formula & space group & case & functional & remark & result \\
\hline
high-temperature La$_2$WO$_6$ & - & (110) surface, O termination above 2 O, a half-occupied layer of W, La$_2$O, 2 O, O and LaO$_2$ & r2SCAN & - & filled surface-state level above E$_v$ 0.42 eV; scalar surface stress ½ Tr f (positive if tensile) 0.6 N/m \\
β-Ga$_2$O$_3$ & C2/m & Ga$_\text{i}$–S$_\text{O}$ pair & HSE06 & - & total magnetization for charge state q = +1 0 μ_B \\
trigonal Y$_6$MgSi$_2$Se$_{14}$ & P3 & - & diffusion Monte Carlo on cohesion (with LDA's fixed nodes, against r2SCAN) & - & change in cohesive energy on going from DFT to diffusion QMC 0.14 eV per atom \\
Ti$_3$Al(10$\bar{1}$0)/MgTe(10$\bar{1}$0) stack & - & - & r2SCAN+rVV10 & this method failed a lab check: work of separation & W$_{sep}$ 1.46 J/m² \\